Simulation summary

Task: estimate the r2SCAN+rVV10 result for NiZn3Te5 (space group Cmcm, orthorhombic).
Answer: mass density 5.86 g/cm³, E_hull (compound itself excluded from the hull) 234 meV atom⁻¹, cohesive energy E_c 2.70 eV/atom and D(E_F) 0.31 per eV per atom

Q: What does r²SCAN give for Tl5Sr3 (space group Cmcm, orthorhombic) (remark: metallic, and in good metals electrons carry most of the heat)?
A: The ratio of bulk to shear moduli (K/G) is 3.28, the longitudinal wave velocity is 2.28 km s⁻¹, the speed of sound (transverse waves) is 1.06 km s⁻¹, the Debye sound velocity v_D is 1.20 km s⁻¹, the Θ_D is 112 K and the minimum phonon thermal conductivity is 0.24 W/m-K.

Task: estimate the r2SCAN + SOC result for holes in NZP-type calcium zirconium phosphate (remark: The holes are so heavy that they may hop rather than move in bands, which the calculation assumes).
Answer: maximum PF/τ at 300 K 3.4 ×10¹⁰ W/(m K² s), maximum PF/τ at 600 K 3.6 ×10¹⁰ W/(m K² s) and maximum PF/τ at 900 K 3.6 ×10¹⁰ W/(m K² s)

Q: What does r2SCAN+rVV10 give for Ba3GeO (space group Pm-3m, cubic)?
A: The volume is 30.5 A^3/atom.

Task: estimate the SOGGA result for ordered Mg0.4Zn0.6S0.4Se0.6 (space group R3m, rhombohedral).
Answer: harmonic mean of the directional hole effective masses 0.398 m_0

Task: estimate the r2SCAN+rVV10 result for ordered Ba0.875Sr0.125TiO3 (100) (space group I4mm, tetragonal) (remark: about 1.1 eV more on a face of like energy).
Answer: surface electron affinity χ from a semilocal functional 3.37 eV and surface ionization potential (semilocal DFT) 5.61 eV

Task: estimate the r²SCAN result for In2RhNi (space group P4/mmm, tetragonal).
Answer: C_abs/V of a small sphere in water (400–700 nm) 22 μm²/μm³ and C_abs/V of a small sphere in water (700–1350 nm) 8.0 μm²/μm³

Q: What does r2SCAN and r2SCAN+rVV10 give for Ag2Al2Te3Se (space group C2)?
A: The maximum Pockels coefficient r_max is 4.32 pm/V, the largest product of the cubed refractive index and the Pockels coefficient is 85.1 pm/V and the maximum electro-optic figure of merit n³r/ε (ε along the field) is 9.12 pm/V.

Task: estimate the r2SCAN+rVV10 with HSE06 band edges result for Pt2Ge3(100) on a hexagonal MoTe2(0001) substrate (remark: this method failed a lab check: a barrier's change between two metals on one substrate).
Answer: E_c − E_F at the interface 0.62 eV and E_F − E_v at the interface 0.59 eV

Q: What does r2SCAN+rVV10 give for ThCs4Se4 (space group C2/m, monoclinic)?
A: The volume is 38.7 A^3/atom.

Q: What does r2SCAN+rVV10 give for Fr2SeO3 (space group P-3m1, trigonal)?
A: The effective mass of electrons is 2.50 m_0.

Task: estimate the r2SCAN+U result for Yb2CuGe4O12 (space group P-1).
Answer: net magnetic moment μ 0.00 Bohr magnetons per atom

Task: estimate the r²SCAN result for PbMgRa (space group P4/nmm, tetragonal).
Answer: minimum magnesium–lead bond distance d_min 3.08 Å and minimum radium–lead bond distance d_min 3.73 Å

Q: What does r²SCAN give for Ag6La2Ca (10-10) (space group P6/mmm, hexagonal) (7.1-Å-thick slab) (remark: doubtful)?
A: The density of states N(E) averaged over approximately E_F ± 0.2 eV is 0.784 states/eV per atom.

Task: estimate the r²SCAN result for AlPdSr (space group P4/nmm, tetragonal).
Answer: modulus of elasticity in shear 13.5 GPa, Young's modulus 35.9 GPa, Poisson ratio 0.33, mass density 5.02 g/cm³, modulus of hydrostatic compression 30.6 GPa and universal anisotropy 3.2

Q: What does r²SCAN give for ZrScCuSe4 (space group Imma, orthorhombic) (at a temperature of 600 K)?
A: The 50% quantile of the κ_L-weighted phonon frequency distribution is 35 cm⁻¹ and the 90% quantile of the κ_L-weighted phonon frequency distribution is 100 cm⁻¹.

Q: What does DD-RSH-CAM give for the point defect Va_F in BaGaBO3F2 (space group P63/m, hexagonal)?
A: The (-/+) level relative to the valence band maximum is 6.94 eV and the (-/+) level's depth below the conduction band minimum is 2.75 eV.

Q: What does r2SCAN+U give for MnAl2O4 (manganese aluminum oxide) (space group Imma, orthorhombic)?
A: The mean Bader atomic volume of manganese is 8.7 Å³, the mean Bader atomic volume of aluminum is 3.6 Å³ and the mean Bader atomic volume of oxygen is 13.3 Å³.

Task: estimate the r²SCAN result for Si0.74Zr0.21B0.05O1.975 glass (remark: a learned potential made the glass).
Answer: ε(0) 5.887

Q: What does r²SCAN give for V2Bi4O11 (space group P-1, triclinic)?
A: The single-crystal elastic constant C45 is -6.8 GPa, the single-crystal elastic constant C46 is 1.3 GPa and the single-crystal elastic constant C56 is -1.7 GPa.

Q: What does PET-OMat-S (machine-learned potential) give for Cu8W (space group I4/mmm, tetragonal)?
A: The formation enthalpy is 0.22 eV/atom.

Task: estimate the r2SCAN+rVV10 result for C6H3ClF5N (space group P-1, triclinic).
Answer: formation energy relative to the convex hull 255 meV atom⁻¹, cohesive energy E_c 4.73 eV/atom and mass density 1.91 g/cm³

Q: What does r²SCAN give for Y4ZrIn5 (space group P4/mmm)?
A: The d ln μ/d ln V of the magnetic moment μ is 0.30 and the modulus of hydrostatic compression is 66.7 GPa.

Q: What does r²SCAN give for 3C-carborundum?
A: The vibrational contribution to the free energy at 50 K is 112 meV atom⁻¹, the vibrational contribution to the free energy at 100 K is 112 meV atom⁻¹, the vibrational contribution to the free energy at 200 K is 110 meV atom⁻¹, the vibrational contribution to the free energy at 298 K is 104 meV atom⁻¹, the vibrational contribution to the free energy at 600 K is 58 meV atom⁻¹ and the vibrational contribution to the free energy at 1000 K is -50 meV atom⁻¹.

Q: What does r²SCAN give for Ag2BeSiS4 (space group I-4)?
A: The r2SCAN phonon thermal conductivity in the a direction at 300 K from Boltzmann transport theory is 1.50 W/m-K, the lattice contribution to the thermal conductivity along b at 300 K (Boltzmann transport, r2SCAN meta-GGA) is 1.50 W/m-K, the κ_L,c(300 K) from DFT (r2SCAN) + phonon BTE is 1.21 W/m-K, the MFP below which phonons contribute 50% of κ_lat at 300 K (r²SCAN, BTE) is 8.5 nm, the lattice contribution to the thermal conductivity at 300 K (directional average, single isotope per element, r2SCAN + BTE) is 1.41 W/m-K and the relative weight of four-phonon processes in the scattering of heat-conducting phonons at 300 K (r2SCAN Boltzmann transport) is 29.3 %.

Task: estimate the r²SCAN result for SnAg2F6 (space group P42/mnm, tetragonal).
Answer: dE_g/dP -71.3 meV/GPa, calculated dE_g/d ln V 3.52 eV, calculated dE_g^dir/d ln V 3.86 eV and modulus of hydrostatic compression 49.3 GPa

Task: estimate the r2SCAN+SOC result for C18H12AuS12 (space group P-1) (remark: doubtful: it includes the strain energy of another functional's geometry).
Answer: formation enthalpy 0.05 eV/atom

Task: estimate the r2SCAN+rVV10 with HSE06 band edges result for Se on As's site in SbAs3Se6 (space group P21/m) (site 2e at 0.36 0.25 0.95) (remark: further charges may be stable).
Answer: E_ZPL (hole capture, initial charge -1) 0.73 eV and relaxation energy for hole capture in charge state -1 0.73 eV

Q: What does PBEsol+D3(BJ) give for Li2O (lithia) (space group P42/mnm, tetragonal) (-3.6% equibiaxial strain in (110))?
A: The calculated direct band gap is 3.248 eV.

Q: What does PBEsol+DMFT give for Al3Co6MoHf2 (space group P4/mmm, tetragonal)?
A: The largest paramagnetic-state d-shell local moment at long times is 0.670 μ_B, the maximum short-time (τ = 0) d-shell moment is 1.803 μ_B and the ratio of the quasiparticle effective mass to the band mass is 1.729.

Task: estimate the MS-PBEl result for the point defect Va_Ga⁰ in GaTiF5 (space group C2/c, monoclinic) (cell size N_atoms = 28).
Answer: calculated widest band gap in the vicinity of the Fermi level 2.092 eV and calculated energy of the lowest unoccupied state relative to the highest occupied state 1.205 eV

Task: estimate the HSE06 result for WCs2OCl5 (space group I4mm, tetragonal).
Answer: calculated bandgap energy 2.71 eV